First-principles data

According to r2SCAN+rVV10, ganomalite-type Ca₂Pb₃Si₃O₁₁ has a ρ of 5.66 g/cm3, an E_compound − E_competing phases of -13 meV atom⁻¹ and an E_coh per atom of 5.81 eV/atom.
At the r2SCAN+rVV10 level, InGa₂S₃ [#58] shows a ρ of 4.26 g/cm3, an E_compound − E_competing phases of 23 meV atom⁻¹ and an E_coh per atom of 3.72 eV/atom.
According to GGA-PBEsol, WNb2C2Si [P63/mmc] has a ρ of 9.363 g/cm3, an average nearest-neighbour interatomic distance of 2.260 Å, an a of 3.109 Å, a lattice parameter c of 17.87 Å and an average nearest-neighbor distance at the 3-coordinate Nb site of 2.172 Å.
At the r2SCAN+U level, Fe₅SiO₈ [#14] shows a ρ of 4.89 g/cm3 and an E_compound − E_competing phases of 19 meV atom⁻¹.
At the GGA-PBEsol level, Ti₃V₅Al [#44] shows a ρ of 5.48 g/cm3, an E_compound − E_competing phases of 112 meV atom⁻¹ and an electronic density of states at the Fermi level N(EF) of 1.39 per eV per atom.
At the HSE level, In₂WO₆ [#162] shows a ρ of 8.001 g/cm3, an average nearest-neighbour interatomic distance of 1.973 Å, an a of 5.246 Å, a lattice parameter c of 4.437 Å and an average distance from In to its 6 nearest neighbors of 2.161 Å.
According to r²SCAN, Pb₃HgNb₂O₉ [#8] has a ρ of 8.55 g/cm3 and an E_coh per atom of 5.07 eV/atom.
According to r2SCAN+U+rVV10, CrTiF₇ [#20] has a ρ of 3.73 g/cm3.